Simulation summary

At the r2SCAN+rVV10 level, Hf2S2SeTe (No. 156) shows a volume of the unit cell (6 atoms) of 151.6 Å³.
According to GGA-PBE, Ga5AlN3Sb3 (No. 146) has a unit cell volume (hexagonal axes) of 729.9 Å³ and a number of formula units Z of 3.
At the GGA-PBEsol level, Ti4AlSiN2 (P-6m2) shows a unit cell volume of 99.57 Å³, a number of atoms in the cell of 8 and a volume per atom of 12.45 Å³.
According to r2SCAN meta-GGA, Sr3Ni2In3 (No. 12) has a unit cell volume of 434.7 Å³ and a number of atoms in the cell of 16.
At the HSE06 hybrid DFT level, Ag2HgSiS4 (No. 31) shows a cell volume of 361.0 Å³ and a number of atoms in the cell of 16.
At the PET-MAD-S 1.6 (machine-learned potential) level, Sn4SSe7 (No. 5) shows a cell volume of 748.6 Å³ and a number of formula units Z of 2.
According to PET-OMat-S (machine-learned potential), monoclinic CoAs2 has a conventional cell volume of 188.0 Å³ and a number of atoms in the cell of 12.
At the r2SCAN meta-GGA level, Mg12Zn2AlGa (P4/mmm) shows a volume of the unit cell of 319.3 Å³ and a number of formula units Z of 1.
According to r2SCAN meta-GGA, Ag2Cu2O3 (No. 141) has a unit-cell volume (Z = 4) of 369.3 Å³.
According to r2SCAN meta-GGA, Zr3ZnS (No. 63) has a unit cell volume of 394.0 Å³ and a number of formula units Z of 4.
According to HSE06+D3, HOF (No. 19) (remark: doubtful: two programs disagree under rVV10) has a volume of the conventional unit cell of 120.7 Å³, a number of atoms in the cell of 12 and a volume per atom of 10.06 Å³.
According to revPBE, α-Sn (Fd-3m) has a unit cell volume (8 atoms) of 299.5 Å³.